## Ba-Mg-Cu compound BaMgCu2 (space group No. 160)
DFT-PBEsol results
formation energy: 0.01 eV/atom

## francium osmium oxide Fr3OsO4 (space group No. 139)
DFT-r2SCAN results
me* in the ab plane: 11 mₑ
effective electron mass in the c direction: 15 mₑ

## BaP8 (space group P-1), Si on P's site, site 2i at 0.1 0.73 0.96
r2SCAN with HSE06 band edges results
no. of unpaired electrons for defect charge +1: 0.00
no. of unpaired electrons for defect charge 0: 1
no. of unpaired electrons for defect charge -1: 0.00

## titanium nickel silicide TiNiSi4 (space group No. 166)
r2SCAN+rVV10 results
volume per atom: 14.5 A^3/atom

## Ti5Sb3P (space group P63/mcm)
DFT-r2SCAN results
orbital-resolved DOS at EF for Ti 3d (eV⁻¹ per Ti atom): 1.09
orbital-resolved DOS at EF for Sb 5s (eV⁻¹ per Sb atom): 0.011
orbital-resolved DOS at EF for Sb 5p (eV⁻¹ per Sb atom): 0.093
orbital-resolved DOS at EF for P 3p (eV⁻¹ per P atom): 0.16

## MgHg5S2Te4 (space group No. 156), +2.4% biaxial strain in the (0001) plane, other dimensions held
DFT-r2SCAN results
mean NN distance: 2.745 Å
shortest bond length from Te to its first coordination sphere: 2.813 Å
longest Te–neighbour distance in the first coordination sphere: 2.880 Å

## Y4BiS2 (space group Cmcm)
r2SCAN+rVV10 results
calculated band gap: 0.00 eV

## bismuth chromium tin oxide BiCrSnO6 (space group No. 102)
r2SCAN+U results
Bi 6s electron count per atom (filled states): 1.0
barycentre of the filled part of the Bi 6s band referenced to the valence band edge Ev: -9.71 eV
Bi 6p electron count per atom (filled states): 1.1
barycentre of the filled part of the Bi 6p band referenced to the valence band edge Ev: -4.89 eV
Cr 3d electron count per atom (filled states): 4.0
barycentre of the filled part of the Cr 3d band referenced to the valence band edge Ev: -2.10 eV

## Y-Mg compound Y2Mg17 (space group No. 166)
DFT-r2SCAN results
interband ε2 at 0.5 eV: 130
interband ε2 at 0.75 eV: 74
interband ε2 at 1 eV: 55
interband ε2 at 1.25 eV: 43
interband ε2 at 1.5 eV: 41
interband ε2 at 2 eV: 23

## Y-Ni-Rh compound Y5NiRh4 (space group No. 123)
DFT-r2SCAN results
absorption cross section per unit volume of a small sphere in water from 400 to 700 nm: 23 μm²/μm³
absorption cross section per unit volume of a small sphere in water from 700 to 1350 nm: 6.4 μm²/μm³

## CoIn2TeO8 (space group No. 65), at 600 K
r2SCAN+U results
phonon frequency at 50% of cumulative κ_lat (grain size 100 nm): 96 1/cm
phonon frequency at 90% of cumulative κ_lat (grain size 100 nm): 299 1/cm

## La6Bi2SbTe3 (space group No. 12), 121Sb Mössbauer resonance
r2SCAN+rVV10 results
antimony isomer shift referenced to InSb: 1.22 mm/s
signed quadrupole coupling constant (QCC) of Sb: -0.66 mm/s
electric field gradient (EFG) Vzz at antimony nuclei: 1.51 ×10²¹ V/m²
quadrupole asymmetry parameter for antimony: 0.30

## KCrP2S7 (space group No. 5)
DFT-r2SCAN results
average phonon frequency of the K atoms: 68 1/cm
average phonon frequency of the Cr atoms: 227 1/cm
average phonon frequency of the P atoms: 404 1/cm
average phonon frequency of the S atoms: 246 1/cm

## Al4SnS8 (space group R3m)
HSEsol results
calculated minimum direct band gap: 1.41 eV
calculated band gap with SOC: 1.37 eV
density: 3.25 g/cc
formation energy ΔEcp relative to the most competing phases: 24 meV/atom

## La2CuGa3 (space group Pmm2)
DFT-r2SCAN results
free-carrier plasma energy without interband screening: 3.00 eV
minimum Drude plasma frequency over polarization directions: 2.71 eV
lowest plasmon excitation energy: 12.77 eV
opaque-surface solar absorptance α_sol: 47 %
visible light transmittance of a 10 nm film: 35 %
hyperbolic bandwidth: 0.00 eV

## La-Rh-Zn compound La2RhZn (space group No. 11)
DFT-r2SCAN results
average QTAIM atomic volume of La: 25.3 Å^3
average QTAIM atomic volume of Rh: 27.8 Å^3
average QTAIM atomic volume of Zn: 25.0 Å^3